First-principles data

| formula | symmetry | system | theory | remark | result |
|---|---|---|---|---|---|
| Ca$_{3}$InP$_{3}$ | No. 62 | Ca$_{\mathrm{In}}$ defect, at the allowed chemical potentials that minimize its formation energy | r²SCAN with HSE06 band edges | further charges may be stable | defect formation energy of the 0 charge state for E$_{F}$ at the valence band edge 1.28 eV; defect formation energy of the -1 charge state for E$_{F}$ at the valence band edge 1.36 eV |
| IrSb$_{2}$ | No. 14 | H$_{\mathrm{i}}$ defect, at the allowed chemical potentials that minimize its formation energy | r²SCAN with HSE06 band edges | further charges may be stable | defect formation energy of the +1 charge state for E$_{F}$ at the valence band edge 1.03 eV; defect formation energy of the 0 charge state for E$_{F}$ at the valence band edge 1.75 eV; defect formation energy of the -1 charge state for E$_{F}$ at the valence band edge 2.30 eV |
| Li$_{14}$O$_{14}$Pb$_{3}$Rb$_{2}$ | No. 71 | Pb$_{\mathrm{Li}}$ defect, 16o site (0.23, 0.34, 0.13), at the chemical potential limit giving the defect its lowest formation energy | r²SCAN with HSE06 band edges | further charges may be stable | defect formation energy of the +3 charge state for E$_{F}$ at the valence band edge -2.57 eV; defect formation energy of the +2 charge state for E$_{F}$ at the valence band edge -1.20 eV |
| MgP$_{2}$Si | No. 33 | Li$_{\mathrm{Mg}}$ defect, at the allowed chemical potentials that minimize its formation energy | r²SCAN with HSE06 band edges | further charges may be stable | defect formation energy of the 0 charge state for E$_{F}$ at the valence band edge 1.37 eV; defect formation energy of the -1 charge state for E$_{F}$ at the valence band edge 1.68 eV |
| Rb$_{2}$SSb$_{2}$Se$_{3}$ | No. 1 | V$_{\mathrm{Se}}$ defect, 1a site at x = 0.93, y = 0.46, z = 0.93, growth conditions giving the lowest defect formation energy | r²SCAN+rVV10 with HSE06 band edges | further charges may be stable | defect formation energy of the +2 charge state for E$_{F}$ at the valence band edge -0.42 eV; defect formation energy of the +1 charge state for E$_{F}$ at the valence band edge 0.17 eV; defect formation energy of the 0 charge state for E$_{F}$ at the valence band edge 0.94 eV |
| LaMg$_{2}$N$_{4}$Nb | No. 31 | H$_{\mathrm{i}}$ defect, at the allowed chemical potentials that minimize its formation energy | r²SCAN with HSE06 band edges | - | defect formation energy of the +1 charge state for E$_{F}$ at the valence band edge -0.89 eV; defect formation energy of the -1 charge state for E$_{F}$ at the valence band edge 3.89 eV |
| O$_{6}$SnTi$_{2}$ | No. 162 | H$_{\mathrm{i}}$ defect, at the allowed chemical potentials that minimize its formation energy | r²SCAN with HSE06 band edges | - | defect formation energy of the +1 charge state for E$_{F}$ at the valence band edge -2.58 eV; defect formation energy of the 0 charge state for E$_{F}$ at the valence band edge 0.89 eV |
| orthorhombic perovskite CaO$_{3}$Ti | - | V$_{\mathrm{Ca}}$ defect, at the allowed chemical potentials that minimize its formation energy | r²SCAN with HSE06 band edges | By its imaginary polar vibration the perfect crystal would distort at 0 K, and these numbers are for the undistorted form | defect formation energy of the +4 charge state for E$_{F}$ at the valence band edge -0.53 eV; defect formation energy of the +3 charge state for E$_{F}$ at the valence band edge 0.06 eV; defect formation energy of the +2 charge state for E$_{F}$ at the valence band edge 1.08 eV; defect formation energy of the +1 charge state for E$_{F}$ at the valence band edge 2.45 eV; defect formation energy of the 0 charge state for E$_{F}$ at the valence band edge 3.94 eV; defect formation energy of the -2 charge state for E$_{F}$ at the valence band edge 5.44 eV |